Computed values

C12H8F2N2 (P21/c, monoclinic) | r2SCAN+rVV10 shifted to the HSE06 gap | index of refraction at 589 nm approximately perpendicular to the bc-plane: 1.62 | RI at 589 nm (along b): 2.01 | principal index of refraction at λ = 589 nm with vibration direction 9° from c: 2.39
VCr2 (I4/mmm, tetragonal) | DFT (r2SCAN) (remark: metallic, and in good metals electrons carry most of the heat) | bulk-to-shear modulus ratio: 1.26 | v_l: 5.87 km s⁻¹ | speed of sound (transverse waves): 3.64 km s⁻¹ | average sound velocity: 4.02 km s⁻¹ | Debye temperature θ_D: 512 K | lower limit of lattice thermal conductivity: 1.3 W/(m K)
SmMn7O12 (Im-3, cubic) | r2SCAN+U | plasma energy: 2.44 eV | root-mean-square Fermi velocity: 3.94 ×10⁵ m/s | figure of merit ρ_0λ: 35.7 ×10⁻¹⁶ Ω m² | current spin polarisation P: 100 %
HgCdTe2(100) [zincblende (110)]/CuGaS2(110) heterojunction, coincidence cell 2 | r2SCAN+rVV10 with HSE06 band edges | VBM of the film relative to the substrate: 0.493 eV | CBM of the film relative to the substrate: -1.26 eV
Pt9Al2In (P-3m1) | DFT (r2SCAN) | min. optical phonon freq. at Γ (imag. as negative): 29.35 1/cm
Sr5Au2O8 (I4/mmm, tetragonal), at T = 600 K | DFT (r2SCAN) | κ_lat: 2.5 W/(m K) | isotopically pure lattice thermal conductivity: 2.5 W/(m K) | lattice thermal conductivity κ_L for 100 nm grains: 2.1 W/(m K) | lattice thermal diffusivity: 0.94 mm²/s | heat capacity at constant volume (C_v): 2.63 MJ/(m³ K) | heat-capacity-weighted anharmonic phonon linewidth as a percentage of frequency: 5.6
NbCo4Al5 (P4/mmm, tetragonal) | DFT (r2SCAN) | shear elastic modulus: 115 GPa | modulus of elasticity: 282 GPa | Poisson's ratio (μ): 0.23 | theoretical density: 6.20 g/cm³ | B: 173 GPa | elastic anisotropy (universal index): 0.38
Ac3Bi2Te (Immm, orthorhombic) | r2SCAN+rVV10 | imaginary dielectric function ε_2 (interband only) at 3 eV: 9.8 | imaginary dielectric function ε_2 (interband only) at 5 eV: 11
La3Al2Ge4 (C2/m, monoclinic) | DFT (r2SCAN) | intensity reflection coefficient at 450 nm: 42 % | intensity reflection coefficient at 550 nm: 49 % | intensity reflection coefficient at 633 nm: 59 % | intensity reflection coefficient at 650 nm: 60 %
C14H8Cl4N2OS (P-1, triclinic) | r2SCAN+rVV10 | NN S–Cl separation: 2.40 Å
(100)-oriented Sn2MnTe4 surface (C2/m, monoclinic), 13.5 Å thick film | hybrid DFT (HSE06) | calculated band-gap energy: 0.00 eV
LaSiBO5 (P3121, trigonal) | DFT (r2SCAN) | electric field gradient (EFG) V_zz at lanthanum nuclei: -21.5 ×10²¹ V/m² | quadrupole asymmetry parameter for lanthanum: 0.01 | La quadrupolar coupling magnitude: 107 MHz | La NQR frequency ν_NQR (highest line): 23.0 MHz | electric field gradient (EFG) V_zz at silicon nuclei: 3.94 ×10²¹ V/m² | quadrupole asymmetry parameter for silicon: 0.96